First-principles data

Cs2AgHgCl6 [I4/mmm] / r2SCAN+rVV10 / Cl 3p electron count per atom (filled states) 5.6 / occupied Cl 3p band center relative to the valence band maximum -2.30 eV
La$_{3}$Pd$_{2}$Sb$_{4}$ [C2/m] / r2SCAN+rVV10 / closest Pd–Sb contact distance 2.66 Å / closest La–Pd contact distance 3.08 Å / closest La–Sb contact distance 3.20 Å
Dion–Jacobson phase CsSr$_{2}$Nb$_{3}$O$_{10}$ / r²SCAN / Sr quadrupolar coupling constant C$_{Q}$ (absolute value) 12.5 MHz / highest-frequency Sr NQR line 2.09 MHz
CaCu6Ge2 [P4/mmm] / PET-OMat-S (machine-learned potential) / volume per atom 15.1 Å^3/atom
ordered In$_{0.5}$Al$_{0.5}$N [Pmc2$_{1}$], oxygen at the nitrogen position, crystallographic site 2b, atomic coordinates (0.5, 0.37, 0.15) / r2SCAN with HSE06 band edges / (+/0) defect level above the top of the valence band 2.48 eV / (+/0) defect level below the bottom of the conduction band 0.03 eV
(C$_{4}$H$_{6}$O$_{4}$)(CH$_{4}$N$_{2}$S)$_{2}$ [P$\bar{1}$] / r2SCAN+rVV10 / Bader partial charge averaged over C sites 1.03 e / Bader partial charge averaged over H sites 0.31 e / Bader partial charge averaged over O sites -1.19 e / Bader partial charge averaged over N sites -1.31 e / Bader partial charge averaged over S sites -0.21 e
TiAl(001) surface [I4$_{1}$/amd], d$_{slab}$ = 10.9 Å / r²SCAN / DOS within ~0.2 eV of E$_{F}$ 0.675 states/eV per atom
zinc-blende CdSe, interstitial cadmium, at the allowed chemical potentials that minimize its formation energy / r2SCAN+rVV10 with HSE06 band edges (remark: further charges may be stable) / defect formation energy of the +2 charge state for E$_{F}$ at the valence band edge -1.04 eV / defect formation energy of the +1 charge state for E$_{F}$ at the valence band edge 0.42 eV / defect formation energy of the 0 charge state for E$_{F}$ at the valence band edge 1.93 eV
LaRuIrGe$_{2}$ [I$\bar{4}$m2] / r²SCAN / closest Ir–Ge contact distance 2.45 Å / closest Ru–Ge contact distance 2.45 Å / closest La–Ge contact distance 3.30 Å
CaSb$_{2}$O$_{6}$(10$\bar{1}$1) grown on ZnO(10$\bar{1}$0) / r2SCAN+rVV10 with HSE06 band edges / VBO (CaSb$_{2}$O$_{6}$ − ZnO) -1.49 eV / CBO (CaSb$_{2}$O$_{6}$ − ZnO) 0.79 eV
InGa3Bi [C2/m] / r²SCAN / second-order elastic constant C$_{11}$ 40.6 GPa / second-order elastic constant C$_{12}$ 40.0 GPa / second-order elastic constant C$_{13}$ 22.9 GPa / second-order elastic constant C$_{22}$ 51.3 GPa / second-order elastic constant C$_{23}$ 32.7 GPa / second-order elastic constant C$_{33}$ 60.7 GPa
Mg$_{3}$Ni$_{2}$In$_{2}$(10$\bar{1}$1) surface [R$\bar{3}$m], d$_{slab}$ = 11.5 Å / DFT-LDA (remark: doubtful: it includes the strain energy of another functional's geometry) / surface formation energy 1.10 J m-2
Ba$_{2}$CuO$_{2}$Cl [R$\bar{3}$m] / r2SCAN+rVV10 / incompressibility 50 GPa
C7H5BrN2 [P21/c] / r2SCAN+rVV10 / C 2p electron count per atom (filled states) 2.7 / occupied C 2p band center relative to the valence band maximum -4.99 eV / H 1s electron count per atom (filled states) 0.7 / occupied H 1s band center relative to the valence band maximum -6.61 eV / N 2p electron count per atom (filled states) 3.6 / occupied N 2p band center relative to the valence band maximum -4.97 eV
AlCo/SiO$_{2}$ stack / r2SCAN with HSE06 band edges (remark: a learned potential made the glass; doubtful) / Schottky barrier to the valence band 5.14 eV
Sr$_{2}$AgF$_{7}$ [P$\bar{1}$] / r²SCAN / volume per atom 14.3 Å^3/atom